Mg6In2Ga [C2/m, No. 12] | r2SCAN meta-GGA | R at λ = 450 nm 87 % | R at λ = 550 nm 86 % | R at λ = 633 nm 86 % | R at λ = 650 nm 86 %
nickel monogermanide [P213, No. 198] | SCAN (remark: doubtful: it includes the strain energy of another functional's geometry) | formation energy from the elements -0.17 eV/atom